First-principles data

## Sn3Te2Se (space group P-3m1)
r²SCAN+rVV10 results
Wulff shape elongation: 1
flatness of the Wulff polyhedron: 1
dominant facet family's share of the equilibrium crystal shape (ECS) area: 35 %
⟨γ⟩_Wulff: 0.36 J/m^2
energy of formation of a 5 nm nanocrystal: -0.247 eV per atom
sphericity Ψ of the equilibrium particle shape: 0.96